DFT results

r²SCAN run on Ta4Mo3 [P6/mmm] finished: unit cell volume (7 atoms) = 122.0 Å³, volume per atom = 17.43 Å³
r²SCAN run on MgCd₂ZnSe₄ [I-4] finished: unit cell volume = 424.3 Å³, number of formula units Z = 2, volume per atom = 26.52 Å³